NSb2Sc2Ti2 (space group No. 139) | DFT-r2SCAN | unit-cell volume: 256.8 Å³ | number of atoms in the cell: 14
AgCaCuLa (space group No. 216) | PET-OMAD-S (machine-learned potential) | unit-cell volume: 385.8 Å³ | number of formula units Z: 4
rock-salt SZn | DFT-PBE | unit-cell volume: 132.3 Å³ | number of formula units Z: 4 | volume per atom: 16.54 Å³
AuO2PSr3 (space group No. 194) | DFT-r2SCAN | unit-cell volume: 283.5 Å³ | number of atoms in the cell: 14
CoFeNiV (space group No. 47) | MACE-MPA-0 (machine-learned potential) | unit-cell volume: 45.06 Å³ | number of atoms in the cell: 4
Bi2O2Se3Sr2 (space group No. 12) | DFT-r2SCAN | unit-cell volume: 446.2 Å³ | number of atoms in the cell: 18 | volume per atom: 24.79 Å³
CGeSi2 (space group No. 160) | PET-OMat-S (machine-learned potential) | unit-cell volume (hexagonal axes, Z = 3): 192.8 Å³ | volume per atom: 16.07 Å³
Cr12Cs5Ni8O48Tl3 (space group No. 146) | r2SCAN+U | unit-cell volume (hexagonal axes, Z = 3): 3340 Å³
Ba2Nd2Cu2Ti2O11 (space group P4/mmm) | DFT-r2SCAN | unit-cell volume: 241.5 Å³ | number of atoms in the cell: 19
GdPd2Ga2Si (space group Cmmm) | PET-OMat-S (machine-learned potential) | unit-cell volume (Z = 2): 210.7 Å³ | volume per atom: 17.56 Å³
LuS4Ta (space group No. 10) | r2SCAN+D3(BJ) | unit-cell volume (Z = 1): 132.9 Å³
SSeU (space group No. 62) | rVV10 | unit-cell volume: 272.8 Å³ | number of formula units Z: 4 | volume per atom: 22.73 Å³